Computed values

C₁₀H₁₃Cl₃S₂Se [No. 2]
functional: r²SCAN+rVV10
hole mass (along b): 8.5 m_e

NbO(AsO₄) [No. 85], silicon-for-arsenic substitution (Si_As)
functional: r²SCAN with HSE06 band edges
unpaired electrons (charge +1): 0.00
unpaired electrons (charge 0): 1
unpaired electrons (charge -1): 0.00